Computed values

crystal  symmetry  functional  result
Pt₂NiCuAl₅  P3m1, trigonal  RPBE  unit cell volume 154.3 Å³; number of formula units Z 1; volume per atom 17.14 Å³
Mg₅Ni₂RuO₈  I4/mmm, tetragonal  r2SCAN meta-GGA  unit cell volume 298.2 Å³; number of atoms in the cell 32; volume per atom 9.320 Å³